Calculated properties

PrPt2B2C (I4/mmm, no. 139) | r²SCAN | 2p orbital population per C atom (occupied states): 3.4 | normalized first moment of the occupied C 2p projected density of states about EF: -4.62 eV
wurtzite ZnO (P63mc), Al on Zn's site next to N on O's site | HSE (remark: the host may rearrange around N_O(+3)) | pairing energy (Fermi energy at the valence band edge, positive = bound): -1.56 eV
K3Co2F7 (C2, no. 5), (010)-oriented surface, top layer K3Co2F7, then K3Co2F7, from the bulk band edges | r2SCAN+U | E_vac − E_CBM: 1.27 eV
Gd4ReBr4 (P4/ncc) | r2SCAN+rVV10 shifted to the HSE06 gap | n∞: 3.40 | electronic part of the relative permittivity (εel): 11.6 | refractive index at a wavelength of 589 nm: 3.24 | Δn (long-wavelength limit): 0.938 | 589 nm birefringence: 0.308 | direct absorption edge (α = 1 μm⁻¹): 0.53 eV
RbNbS3 (Cmc2_1, no. 36) | r2SCAN+rVV10 shifted to the HSE06 gap | n∞: 2.59 | electronic part of the relative permittivity (εel): 6.71 | refractive index at a wavelength of 589 nm: 3.16 | Δn (long-wavelength limit): 0.309 | 589 nm birefringence: 0.682 | direct absorption edge (α = 1 μm⁻¹): 1.83 eV
CsFe3(SeO3)2F6 (P-3m1, no. 164) | r2SCAN+SOC | net spin magnetization: 0.21 T
BaSr3Ca4 (Pmn2_1, no. 31) | r²SCAN | E_coh: 1.94 eV/atom | density: 2.29 g/cm³
amorphous Hf0.8Sr0.2O1.8/GaN interface | r2SCAN with hybrid band edges (remark: a learned potential made the glass) | VBO (GaN − Hf0.8Sr0.2O1.8): 1.162 eV